## As<sub>4</sub>Fe<sub>4</sub>HfZr<sub>2</sub> [No. 6]
r²SCAN results
electrons per atom (filled shells, As 4s): 1.5
band centre from the Fermi level (filled shells, As 4s): -12.16 eV
electrons per atom (filled shells, As 4p): 3.8
band centre from the Fermi level (filled shells, As 4p): -4.29 eV

## Nb<sub>4</sub>Se<sub>10</sub>W [No. 160], under biaxial strain of -3% in the (0001) plane
r2SCAN+rVV10 results
strain normal to the (0001) plane: 1.347 %